We ran PET-OMAD, harmonic (on a structure that the potential relaxed and DFT didn't) on sodium palladium hydride (NaPdH₂) [#123] and found that its MLIP ratio of the top to the bottom of the first phonon gap (1 if gapless) is 1.71, its ZPE (MLIP) is 96.2 meV per atom, its S_vib (298 K, MLIP) is 80.4 J/(mol K) and its harmonic heat capacity at 298 K by a learned potential is 65.2 J/(mol K).
We ran PET-OMAD, harmonic, on a structure that the potential relaxed and DFT didn't on the Li-Ba-Sr-Au compound LiBaSrAu [#59] and found that its MLIP ratio of the top to the bottom of the first phonon gap (1 if gapless) is 2.38, its ZPE (MLIP) is 21.1 meV per atom and its S_vib (298 K, MLIP) is 192.4 J/(mol K).
When lanthanum rhenium germanide (LaRe₄Ge₂) [#65] (element: Ge) is calculated with a learned potential, harmonic, on a structure that the potential relaxed and DFT didn't, the MLIP ratio of the top to the bottom of the first phonon gap (1 if gapless) is 1, the ZPE (MLIP) is 30.0 meV per atom, the S_vib (298 K, MLIP) is 235.2 J/(mol K), the centroid of the Ge partial VDOS from a machine-learned force field (MLFF) is 200 1/cm and the rms displacement of Ge along one axis at 298 K from a machine-learned potential is 0.062 Å.
When ordered Ta₀.₅Nb₀.₅NI [#25] is calculated with PET-MAD, harmonic, on a structure that the potential relaxed and DFT didn't, the MLIP ratio of the top to the bottom of the first phonon gap (1 if gapless) is 1.8, the ZPE (MLIP) is 47.0 meV per atom and the S_vib (298 K, MLIP) is 93.0 J/(mol K).
When the Sc-Ru-Rh-Sn compound Sc₃RuRh₂Sn₃ [#189] (element: Sn) is calculated with a learned potential, harmonic, on a structure that the potential relaxed and DFT didn't, the MLIP ratio of the top to the bottom of the first phonon gap (1 if gapless) is 1, the ZPE (MLIP) is 30.5 meV per atom, the S_vib (298 K, MLIP) is 298.8 J/(mol K), the centroid of the Sn partial VDOS from a machine-learned force field (MLFF) is 145 1/cm and the rms displacement of Sn along one axis at 298 K from a machine-learned potential is 0.070 Å.
We ran a learned potential, harmonic, on a structure that the potential relaxed and DFT didn't on TiSiTe [P4/nmm] and found that its MLIP ratio of the top to the bottom of the first phonon gap (1 if gapless) is 1.1, its ZPE (MLIP) is 39.9 meV per atom and its S_vib (298 K, MLIP) is 84.9 J/(mol K).
We ran PET-MAD, harmonic, on a structure that the potential relaxed and DFT didn't on NaRh2As2 [I4/mmm] (element: Na) and found that its MLIP ratio of the top to the bottom of the first phonon gap (1 if gapless) is 1.21, its ZPE (MLIP) is 29.1 meV per atom, its S_vib (298 K, MLIP) is 178.0 J/(mol K), its centroid of the Na partial VDOS from a machine-learned force field (MLFF) is 112 1/cm, its average Na force constant (MLIP) is 17 N/m and its rms displacement of Na along one axis at 0 K from a machine-learned potential is 0.0823 Å.
We ran PET-MAD, harmonic, on a structure that the potential relaxed and DFT didn't on lanthanum gold arsenide (La₃Au₃As₄) [#12] and found that its MLIP ratio of the top to the bottom of the first phonon gap (1 if gapless) is 1.13, its ZPE (MLIP) is 19.9 meV per atom and its S_vib (298 K, MLIP) is 444 J/(mol K).
We ran a learned potential, harmonic, on a structure that the potential relaxed and DFT didn't on tin iridium selenide (SnIr₂Se₃) [#6] (element: Sn) and found that its MLIP ratio of the top to the bottom of the first phonon gap (1 if gapless) is 1, its ZPE (MLIP) is 32.1 meV per atom, its S_vib (298 K, MLIP) is 194.4 J/(mol K), its centroid of the Sn partial VDOS from a machine-learned force field (MLFF) is 158 1/cm and its rms displacement of Sn along one axis at 298 K from a machine-learned potential is 0.070 Å.
We ran a learned potential, harmonic, on a structure that the potential relaxed and DFT didn't on nickel beryllium arsenide (NiBeAs) [#216] (element: Be) and found that its MLIP ratio of the top to the bottom of the first phonon gap (1 if gapless) is 1.06, its ZPE (MLIP) is 44.0 meV per atom, its S_vib (298 K, MLIP) is 79.8 J/(mol K), its centroid of the Be partial VDOS from a machine-learned force field (MLFF) is 319 1/cm and its rms displacement of Be along one axis at 298 K from a machine-learned potential is 0.126 Å.
When LiCaP [F-43m] is calculated with a learned potential, harmonic, on a structure that the potential relaxed and DFT didn't, the MLIP ratio of the top to the bottom of the first phonon gap (1 if gapless) is 1.08, the ZPE (MLIP) is 43.1 meV per atom and the S_vib (298 K, MLIP) is 77.7 J/(mol K).
We ran PET-MAD, harmonic, on a structure that the potential relaxed and DFT didn't on the Mg-Pt-Al compound MgPtAl₂ [#63] (element: Pt) and found that its MLIP ratio of the top to the bottom of the first phonon gap (1 if gapless) is 1.08, its ZPE (MLIP) is 37.2 meV per atom, its S_vib (298 K, MLIP) is 118.4 J/(mol K), its centroid of the Pt partial VDOS from a machine-learned force field (MLFF) is 106 1/cm, its average Pt force constant (MLIP) is 159 N/m and its rms displacement of Pt along one axis at 0 K from a machine-learned potential is 0.0314 Å.
When K1 Pb2 Sb1 Te4 [#12] is calculated with a learned potential, harmonic, on a structure that the potential relaxed and DFT didn't, the MLIP ratio of the top to the bottom of the first phonon gap (1 if gapless) is 1, the ZPE (MLIP) is 15.1 meV per atom and the S_vib (298 K, MLIP) is 412.8 J/(mol K).
We ran a learned potential, harmonic, on a structure that the potential relaxed and DFT didn't on sodium lithium beryllium fluoride (Na₂LiBeF₅) [#129] (element: Li) and found that its MLIP ratio of the top to the bottom of the first phonon gap (1 if gapless) is 1.03, its ZPE (MLIP) is 61.4 meV per atom, its S_vib (298 K, MLIP) is 194.4 J/(mol K), its centroid of the Li partial VDOS from a machine-learned force field (MLFF) is 346 1/cm and its rms displacement of Li along one axis at 298 K from a machine-learned potential is 0.130 Å.
We ran PET-MAD, harmonic, on a structure that the potential relaxed and DFT didn't on ordered BaTa₂Se₂.₅S₁.₅ [#8] and found that its MLIP ratio of the top to the bottom of the first phonon gap (1 if gapless) is 1.15, its ZPE (MLIP) is 32.5 meV per atom and its S_vib (298 K, MLIP) is 235.9 J/(mol K).
We ran PET-MAD, harmonic (on a structure that the potential relaxed and DFT didn't) on CaGa2Al2 [I4/mmm] (element: Ca) and found that its MLIP ratio of the top to the bottom of the first phonon gap (1 if gapless) is 1, its ZPE (MLIP) is 34.3 meV per atom, its S_vib (298 K, MLIP) is 157.0 J/(mol K), its harmonic heat capacity at 298 K by a learned potential is 115.5 J/(mol K), its centroid of the Ca partial VDOS from a machine-learned force field (MLFF) is 142 1/cm and its rms displacement of Ca along one axis at 298 K from a machine-learned potential is 0.108 Å.
When orthorhombic zinc germanium nitride (ZnGeN2) (element: Ge) is calculated with a learned potential, harmonic, on a structure that the potential relaxed and DFT didn't, the MLIP ratio of the top to the bottom of the first phonon gap (1 if gapless) is 1.34, the ZPE (MLIP) is 79.5 meV per atom, the S_vib (298 K, MLIP) is 65.6 J/(mol K), the centroid of the Ge partial VDOS from a machine-learned force field (MLFF) is 290 1/cm and the rms displacement of Ge along one axis at 298 K from a machine-learned potential is 0.053 Å.
When the Y-Pd-Be compound YPd₅Be₂ [#139] (element: Be) is calculated with a learned potential, harmonic, on a structure that the potential relaxed and DFT didn't, the MLIP ratio of the top to the bottom of the first phonon gap (1 if gapless) is 1.62, the ZPE (MLIP) is 37.3 meV per atom, the S_vib (298 K, MLIP) is 244.0 J/(mol K), the centroid of the Be partial VDOS from a machine-learned force field (MLFF) is 369 1/cm and the rms displacement of Be along one axis at 298 K from a machine-learned potential is 0.098 Å.
When NaTi2CO2 [P-3m1] is calculated with PET-MAD, harmonic (on a structure that the potential relaxed and DFT didn't), the MLIP ratio of the top to the bottom of the first phonon gap (1 if gapless) is 1, the ZPE (MLIP) is 68.2 meV per atom, the S_vib (298 K, MLIP) is 96.6 J/(mol K) and the harmonic heat capacity at 298 K by a learned potential is 114.6 J/(mol K).
We ran a learned potential, harmonic, on a structure that the potential relaxed and DFT didn't on CaBeAl2Si [I4mm] and found that its MLIP ratio of the top to the bottom of the first phonon gap (1 if gapless) is 1.17, its ZPE (MLIP) is 51.5 meV per atom and its S_vib (298 K, MLIP) is 110.5 J/(mol K).
We ran a learned potential, harmonic, on a structure that the potential relaxed and DFT didn't on zirconium sulfate (Zr(SO₄)₂) [#164] and found that its MLIP ratio of the top to the bottom of the first phonon gap (1 if gapless) is 1.09, its ZPE (MLIP) is 98.1 meV per atom and its S_vib (298 K, MLIP) is 188 J/(mol K). Experimentally, Zr(SO4)2 (Pnma) has a standard entropy of 133.05 J/(mol K) (298.15 K).
We ran a learned potential, harmonic, on a structure that the potential relaxed and DFT didn't on CaSc2O4 [Fd-3m] and found that its MLIP ratio of the top to the bottom of the first phonon gap (1 if gapless) is 1.04, its ZPE (MLIP) is 68.0 meV per atom and its S_vib (298 K, MLIP) is 116.2 J/(mol K).
We ran a learned potential, harmonic, on a structure that the potential relaxed and DFT didn't on KLiWO4 [Cc] (element: O) and found that its MLIP ratio of the top to the bottom of the first phonon gap (1 if gapless) is 1.23, its ZPE (MLIP) is 66.8 meV per atom, its S_vib (298 K, MLIP) is 171.5 J/(mol K), its centroid of the O partial VDOS from a machine-learned force field (MLFF) is 443 1/cm and its rms displacement of O along one axis at 298 K from a machine-learned potential is 0.156 Å.
When K2 Nb2 O12 Si3 [#198] is calculated with a learned potential, harmonic, on a structure that the potential relaxed and DFT didn't, the MLIP ratio of the top to the bottom of the first phonon gap (1 if gapless) is 1.05, the ZPE (MLIP) is 81.4 meV per atom and the S_vib (298 K, MLIP) is 369 J/(mol K).
We ran a learned potential, harmonic, on a structure that the potential relaxed and DFT didn't on Ca1 H1 Nb1 O4 [#4] and found that its MLIP ratio of the top to the bottom of the first phonon gap (1 if gapless) is 1.02, its ZPE (MLIP) is 104.0 meV per atom and its S_vib (298 K, MLIP) is 116.2 J/(mol K).
When CsCuCdSe2 [I-4m2] (element: Cu) is calculated with PET-MAD, harmonic, on a structure that the potential relaxed and DFT didn't, the MLIP ratio of the top to the bottom of the first phonon gap (1 if gapless) is 1.36, the ZPE (MLIP) is 16.6 meV per atom, the S_vib (298 K, MLIP) is 252.5 J/(mol K), the centroid of the Cu partial VDOS from a machine-learned force field (MLFF) is 52 1/cm, the average Cu force constant (MLIP) is 12 N/m and the rms displacement of Cu along one axis at 0 K from a machine-learned potential is 0.0756 Å.
When titanium chromium hydride (TiCrH₃) [#129] (element: H) is calculated with PET-OMat, harmonic (on a structure that the potential relaxed and DFT didn't), the MLIP ratio of the top to the bottom of the first phonon gap (1 if gapless) is 3.37, the ZPE (MLIP) is 155.5 meV per atom, the S_vib (298 K, MLIP) is 54.5 J/(mol K), the harmonic heat capacity at 298 K by a learned potential is 52.0 J/(mol K), the centroid of the H partial VDOS from a machine-learned force field (MLFF) is 1243 1/cm and the rms displacement of H along one axis at 298 K from a machine-learned potential is 0.129 Å.
When iron rhodium fluoride (FeRhF₈) [#12] is calculated with PET-OMat, harmonic (on a structure that the potential relaxed and DFT didn't), the MLIP ratio of the top to the bottom of the first phonon gap (1 if gapless) is 1.09, the ZPE (MLIP) is 53.3 meV per atom, the S_vib (298 K, MLIP) is 268 J/(mol K) and the harmonic heat capacity at 298 K by a learned potential is 206 J/(mol K).
When Cs2Li3I5 [C2/m] (element: Li) is calculated with PET-MAD, harmonic (on a structure that the potential relaxed and DFT didn't), the MLIP ratio of the top to the bottom of the first phonon gap (1 if gapless) is 1.42, the ZPE (MLIP) is 19.7 meV per atom, the S_vib (298 K, MLIP) is 511 J/(mol K), the harmonic heat capacity at 298 K by a learned potential is 240 J/(mol K), the centroid of the Li partial VDOS from a machine-learned force field (MLFF) is 229 1/cm and the rms displacement of Li along one axis at 298 K from a machine-learned potential is 0.256 Å.
We ran a learned potential, harmonic, on a structure that the potential relaxed and DFT didn't on lithium calcium beryllium nitride (Li₂CaBeN₂) [#166] and found that its MLIP ratio of the top to the bottom of the first phonon gap (1 if gapless) is 1.02, its ZPE (MLIP) is 79.6 meV per atom and its S_vib (298 K, MLIP) is 93.0 J/(mol K).
When Mg2Ir3Ge [P63/mmc] is calculated with a learned potential, harmonic, on a structure that the potential relaxed and DFT didn't, the MLIP ratio of the top to the bottom of the first phonon gap (1 if gapless) is 1.16, the ZPE (MLIP) is 28.4 meV per atom and the S_vib (298 K, MLIP) is 226.2 J/(mol K).
We ran a learned potential, harmonic, on a structure that the potential relaxed and DFT didn't on LiCoAs [P4/nmm] and found that its MLIP ratio of the top to the bottom of the first phonon gap (1 if gapless) is 1.02, its ZPE (MLIP) is 43.6 meV per atom and its S_vib (298 K, MLIP) is 77.1 J/(mol K).